DFT results

formula	space group	theory	result
orthorhombic SnTa<sub>3</sub>B	Cmcm	r²SCAN+rVV10	unit cell volume 320.0 Å³; number of atoms in the cell 20
Ca3In2O6	I4/mmm	DFT-LDA	unit cell volume (22 atoms) 308.2 Å³